{"formula": "UPtGa", "sg": "P-62m", "xc": "r2SCAN meta-GGA", "298 K rms displacement ⟨u_c²⟩^(1/2) of uranium atoms [Å]": 0.072, "√⟨u_⊥c²⟩ of U at 298 K [Å]": 0.076, "298 K rms displacement ⟨u_c²⟩^(1/2) of platinum atoms [Å]": 0.073, "√⟨u_⊥c²⟩ of Pt at 298 K [Å]": 0.083, "298 K rms displacement ⟨u_c²⟩^(1/2) of gallium atoms [Å]": 0.079, "√⟨u_⊥c²⟩ of Ga at 298 K [Å]": 0.084}
{"formula": "Ca6InGa", "sg": "I4/mmm", "xc": "r2SCAN meta-GGA", "interband imaginary permittivity ε″ at 3 eV": 4.1, "interband imaginary permittivity ε″ at 5 eV": 3.2}
{"formula": "PtS2 (0001) covered by MgSe2 (110)", "xc": "r2SCAN+rVV10", "W_sep [J/m2]": 0.30, "shortest interatomic distance across the interface [Å]": 2.58, "interface dipole potential [eV]": -0.06}
{"formula": "PrNi2Ge2 (103) surface", "sg": "I4/mmm", "case": "outermost layer Ni, subsurface Ge", "xc": "r2SCAN meta-GGA", "directionally averaged tensile surface stress [N/m]": 0.1}
{"formula": "mercurous fluoride (HgF)", "sg": "I4/mmm", "case": "at 0.5 GPa", "xc": "PET-OMat-S+D3(BJ) (machine-learned potential)", "remark": "without LO-TO splitting", "highest Γ-point phonon frequency [cm⁻¹]": 324}
{"formula": "Rb2AuF", "sg": "Cmcm", "xc": "PET-MAD-S 1.6 (machine-learned potential)", "frequency of the lowest Γ-point optical mode (negative values denote imaginary frequencies) [cm⁻¹]": -62.55}
{"formula": "Zr3Se (110) surface", "sg": "P42/n", "case": "outermost layer Zr, subsurface Zr and ZrSe", "xc": "r2SCAN meta-GGA", "directionally averaged tensile surface stress [N/m]": 0.8}
{"formula": "Ag2CdGeTe2Se2", "sg": "C2", "xc": "r2SCAN meta-GGA", "frequency of the lowest Γ-point optical mode (negative values denote imaginary frequencies) [cm⁻¹]": 28.00}
{"formula": "C16H12N2O5", "sg": "P-1", "xc": "r2SCAN+rVV10", "convex hull distance ΔE_hull [meV atom⁻¹]": 318, "cohesive energy [eV/atom]": 5.20, "density [g/cm^3]": 1.57}
{"formula": "Li2GdTmF8", "sg": "I-4", "xc": "r2SCAN meta-GGA", "remark": "4f levels left out", "convex hull distance ΔE_hull [meV atom⁻¹]": 3, "density [g/cm^3]": 5.73, "net magnetisation (Tm-4f moments not included) [μB per formula unit]": 7}
{"formula": "CdSbAt", "sg": "P21/m", "xc": "r2SCAN+rVV10", "elastic tensor component C44 [GPa]": 15.0, "elastic tensor component C55 [GPa]": 7.6, "elastic tensor component C66 [GPa]": 7.0, "elastic tensor component C15 [GPa]": -6.5, "elastic tensor component C25 [GPa]": -3.6, "elastic tensor component C35 [GPa]": -4.4}
{"formula": "C18H15ClN2O2S", "sg": "P-1", "xc": "r2SCAN+rVV10 shifted to the HSE06 gap", "static refractive index n(0)": 1.81, "electronic dielectric constant": 3.26, "real part of the complex refractive index at 589 nm": 1.87, "double refraction at long wavelengths": 0.335, "birefringence at 589 nm": 0.399, "Abbe's number": 16}
{"formula": "TaRh2", "sg": "I41/amd", "xc": "r2SCAN meta-GGA", "mean atomic volume [Å^3/atom]": 14.9}
{"formula": "La6PtSe2S3", "sg": "C2/m", "xc": "r2SCAN+rVV10", "formation enthalpy [eV/atom]": -2.17}
{"formula": "La2Ir3Pd2B4", "sg": "Fmmm", "case": "193Ir Mössbauer spectrum", "xc": "r2SCAN meta-GGA", "average isomer shift relative to Ir metal [mm/s]": 0.79}
{"formula": "LaPtSi", "sg": "P-6m2", "xc": "r2SCAN meta-GGA", "average atomic basin volume of lanthanum from Bader analysis [Å3]": 21.6, "average atomic basin volume of platinum from Bader analysis [Å3]": 27.5, "average atomic basin volume of silicon from Bader analysis [Å3]": 18.3}